Simulation summary

CaLaMgO6Sb [Pc] / DFT-r2SCAN / unit-cell volume (Z = 2): 246.0 Å³
Al2KO6Sb [P1] / DFT-r2SCAN / unit-cell volume (50 atoms): 586.5 Å³
spinel CuRh2S4 [Fd-3m] / DFT-r2SCAN / cell volume V: 942.5 Å³ / number of formula units Z: 8 / volume per atom: 16.83 Å³
Mg2PtGaO6 [R3] / DFT-PBEsol / volume of the conventional unit cell (hexagonal axes): 306.9 Å³ / number of atoms in the cell: 30
copper chromium oxide Cu3CrO6 [R3] / r²SCAN+U / volume of the conventional unit cell (hexagonal axes): 584.4 Å³ / number of formula units Z: 6 / volume per atom: 9.740 Å³
ScInSi2O7 [C2] / PET-OMAD-S (machine-learned potential) / volume of the conventional unit cell (22 atoms): 259.2 Å³
platinum palladium silicide Pt3PdSi4 [Pm] / DFT (LDA) / unit cell volume: 117.0 Å³ / number of formula units Z: 1
Zn3TiRh4 intermetallic [P4/mmm] / BEEF-vdW / volume of the unit cell: 113.3 Å³ / number of formula units Z: 1
yttrium gallium aluminum nitride Y2GaAlN4 [P2/m] / DFT (LDA) / volume of the conventional unit cell: 90.34 Å³ / number of formula units Z: 1
Au2Ag intermetallic [Cmcm] / EAM (force field) / unit cell volume: 201.4 Å³ / number of formula units Z: 4 / volume per atom: 16.79 Å³
As2B5N3 [Cm] / DFT-PBEsol / unit cell volume (20 atoms): 171.7 Å³
scandium niobium boride ScNb2B6 [P6/mmm] / DFT-PBEsol / volume of the unit cell: 82.69 Å³ / number of atoms in the cell: 9 / volume per atom: 9.188 Å³
SrMnGa3 intermetallic [Pm-3m] / DFT-HSE06 / volume of the conventional unit cell: 111.3 Å³ / number of atoms in the cell: 5
SnSi3 [R3m] / DFT (LDA) / unit cell volume (hexagonal axes): 274.0 Å³ / number of formula units Z: 3
cadmium zinc sulfide CdZn3S4 [I-42m] / DFT-HSE06 / unit cell volume (16 atoms): 339.5 Å³ / volume per atom: 21.22 Å³
AlAsInSb [P3m1] / DFT (LDA) / unit cell volume: 110.6 Å³ / number of atoms in the cell: 4